{"compound": "Sr2ErNbO6", "space_group": "P21/c", "method": "r²SCAN+rVV10", "mean refractive index change per unit pressure [10⁻³ per GPa]": 0.68, "maximum stress-optic coefficient [per TPa]": 4.70, "maximum acousto-optic figure of merit M2 for longitudinal waves [10⁻¹⁵ s³/kg]": 0.34, "maximum Brillouin figure of merit n⁷p²/(ρv) [10⁻⁹ m² s/kg]": 27.6}